| Crystal | Symmetry | Theory | Result |
|---|---|---|---|
| paraelectric hexagonal YMnO3 | P63/mmc | r2SCAN+U | unit cell volume (10 atoms) 125.0 Å³ |
| tetragonal PtTi7O16 | #111 | r²SCAN | unit cell volume 276.2 Å³; number of atoms in the cell 24; volume per atom 11.51 Å³ |
| stannite-type CuZn2GaS4 | - | r²SCAN | volume of the unit cell 305.4 Å³; number of formula units Z 2 |
| trigonal Zn6Te5S | #157 | GGA-PBEsol | volume of the unit cell 315.6 Å³; number of atoms in the cell 12; volume per atom 26.30 Å³ |
| trigonal ScCrTaO7 | #164 | r2SCAN+rVV10 | unit-cell volume 287.0 Å³; number of formula units Z 2; volume per atom 14.35 Å³ |
| In5PAs4 | Imm2 | HSE | unit cell volume 556.7 Å³; number of formula units Z 2; volume per atom 27.84 Å³ |
| orthorhombic MgSiN2 | Pna21 | GGA-PBE | unit cell volume (Z = 4) 175.1 Å³ |
| CuCSO3F3 | R-3 | r2SCAN+rVV10 | cell volume (hexagonal axes) 652.3 Å³; number of atoms in the cell 54 |
| monoclinic Si5Ge3 | #8 | MACE-MPA-0 (machine-learned potential) | cell volume 356.2 Å³; number of formula units Z 2; volume per atom 22.26 Å³ |
| MoRu4Al3 | I4/mmm | GGA-PBEsol | conventional cell volume (Z = 2) 216.2 Å³ |
| hexagonal thallium monobromide | #194 | GGA-PBE | unit-cell volume 190.2 Å³; number of formula units Z 2 |
| Ti8C4Bi | C2/m | r²SCAN | volume of the conventional unit cell 361.1 Å³; number of formula units Z 2 |
| hexagonal YRu3Si2 | #191 | r²SCAN | unit cell volume 95.94 Å³; number of atoms in the cell 6 |
| BiZnO2Cl | P4mm | r²SCAN | unit cell volume (5 atoms) 89.60 Å³; volume per atom 17.92 Å³ |
| tetragonal thallic phosphate | #82 | r2SCAN+rVV10 | unit-cell volume 171.7 Å³; number of atoms in the cell 12; volume per atom 14.31 Å³ |
| tetragonal V5Cr4 | #139 | r²SCAN | volume of the unit cell 226.4 Å³; number of atoms in the cell 18 |
| monoclinic cadmium dihydroxide | - | r2SCAN+D4 | volume of the conventional unit cell 197.2 Å³; number of atoms in the cell 20 |
| Cd6SSe2Te3 | Pm | HISS | unit cell volume 369.8 Å³; number of atoms in the cell 12; volume per atom 30.82 Å³ |
| tetragonal PtCuAl2 | #139 | r²SCAN | unit cell volume 109.4 Å³; number of formula units Z 2 |
| cubic PbTiO3 | Pm-3m | PW91 | unit cell volume (Z = 1) 62.25 Å³ |
| rhombohedral KYO2 | #166 | PET-MAD-S 1.6 (machine-learned potential) | conventional cell volume (hexagonal axes) 193.5 Å³; number of atoms in the cell 12 |
| tetragonal YMnBi2 | #139 | GGA-PBE | unit cell volume 417.5 Å³; number of formula units Z 4 |
| MoCSi | I4mm | PET-MAD-S 1.6 (machine-learned potential) | unit-cell volume (6 atoms) 74.25 Å³ |
| monoclinic Ta5V | #10 | r²SCAN | conventional cell volume 103.9 Å³; number of formula units Z 1 |